Computed values

Nb7W in I4/mmm by r²SCAN => bulk modulus 188 GPa
Gd4Mo4O11 in Pbam, No. 55 by r²SCAN => density 7.94 g/cm³, energy above competing phases -39 meV/atom, cohesive energy 6.56 eV/atom
ZnIn2SnAs4 in I-42m, No. 121 by GGA-PBEsol => lowest optical phonon at the zone centre (negative if imaginary) 53.15 cm⁻¹
Ag3Au4In2 in C2/m, No. 12 by r²SCAN => states at Fermi level with spin-orbit coupling 0.30 per eV per atom
V(BF4)2 in C2/m by r2SCAN+U+rVV10 => elastic constant (C11) 36.6 GPa, elastic constant (C12) 12.7 GPa, elastic constant (C13) 18.5 GPa, elastic constant (C22) 20.4 GPa, elastic constant (C23) 22.4 GPa, elastic constant (C33) 84.8 GPa
MoO3 in Pc, No. 7, at 600 K by r²SCAN => lattice thermal conductivity 2.6 W/(m K), isotopically pure lattice thermal conductivity 2.6 W/(m K), lattice thermal conductivity in 100 nm grains 2.4 W/(m K), lattice thermal diffusivity 0.93 mm²/s, isochoric heat capacity 2.75 MJ/(m³ K), heat capacity weighted anharmonic linewidth percent of frequency 4.5
LaThVN4 in Cmcm, No. 63 by HSE06 => calculated band gap with spin-orbit coupling 0.00 eV
FeRh4Zn2Sn in P4/mmm, No. 123 by r²SCAN => magnetisation 0.47 T, spin polarisation at Fermi level -18 %
Au3Zr gate on a-ZrO2 by r²SCAN (remark: a learned potential made the glass) => work function of the parted electrode 3.92 eV, unrelaxed work of separation 2.02 J/m²
YScCS in P6_3mc, No. 186 by r²SCAN => energy above hull 52 meV/atom, cohesive energy 6.17 eV/atom, density 4.28 g/cm³
MgNiIr (101) in Imma, No. 74 by RPA, on RPBE's structures => adsorption energy of CO in the RPA -1.62 eV
C3H9Cl2CuNO2 in P21/c by r2SCAN+rVV10 => hole mass (along c) 1.6 m_e
LiCuTe in F-43m, No. 216 by r²SCAN => energy of formation -0.62 eV/atom
Mo2Mn3Si in P6_3/mmc, No. 194 by r²SCAN => largest spin moment within a sphere 2.45 μB, best other order less best altermagnet -49 meV per magnetic atom
CsCuS4 in P212121, Br on S's site, site 4a at 0.18 0.9 0.1 by r2SCAN+rVV10 with HSE06 band edges => emission width at 300 K (electron capture at charge 0) 0.27 eV
Cu2CoCrO4 in P-3m1 by r2SCAN+U => elastic constant (C11) 264 GPa, elastic constant (C12) 82.2 GPa, elastic constant (C13) 134 GPa, elastic constant (C33) 542 GPa, elastic constant (C44) 35.3 GPa, elastic constant (C14) 1.2 GPa
Mg2RhGe in P6_3/mmc, No. 194 by r²SCAN => unscreened plasma energy of free electrons 5.14 eV, least unscreened plasma energy over polarisations 1.53 eV, lowest plasmon 15.60 eV, plasmonic quality −ε1/ε2 at 633 nm 0.07, sunlight absorbed by an opaque piece 44 %
CaPt2Bi2 in P2_1/m, No. 11 by r2SCAN+rVV10 => states at Fermi level with spin-orbit coupling 0.46 per eV per atom
HfSn2S5Se in Cm by r2SCANh => calculated smallest direct gap 1.926 eV
farringtonite-type Co3(PO4)2, at 300 K by r2SCAN+U => frequency below which heat is carried (50%) 62 cm-1, frequency below which heat is carried (90%) 158 cm-1
Ra2OsO4 in I4/mmm by r²SCAN => states at Fermi level with spin-orbit coupling 0.19 per eV per atom
NiInSn in I4/mmm, No. 139, on the lattice of NiAuSn by GGA-PBEsol => lowest optical phonon at the zone centre (negative if imaginary) 76.72 cm⁻¹
Ti3MnNi2Al3 in P-62m, No. 189 by r²SCAN => site moments (Ti) 0.15 μB, site moments (Mn) -0.28 μB, site moments (Ni) 0.13 μB
Zr2Fe3Ni (10-1) in P1, No. 1 by r²SCAN => surface energy 2.33 J/m2